formula; symmetry; method; theoretical band gap in the presence of spin-orbit coupling [eV]
YAu3Ga3; P21/m; r²SCAN; 0.00
Mn2Pd6Pt; C2/m; r²SCAN; 0.00